DFT results

SrIn2TiO6 (space group R32); PBEsol; volume of the conventional unit cell (hexagonal axes, 30 atoms) 396.0 Å³
hexagonal carbon dioxide (space group P6$_{2}$22, #180); r2SCAN+D3(BJ)-ATM; volume of the conventional unit cell 71.99 Å³; number of formula units Z 3; volume per atom 7.999 Å³